First-principles data

When CaZrIr2 (space group P4/mmm, No. 123) (-1.5% biaxial strain in the (001) plane) is calculated with HSE06, the lowest optical phonon at the zone centre (negative if imaginary) is 91.30 cm⁻¹.